r2SCAN gives Ti₄AuAsO₂ (space group P-6m2) a volume of the unit cell of 106.5 Å³, a number of atoms in the cell of 8 and a volume per atom of 13.31 Å³.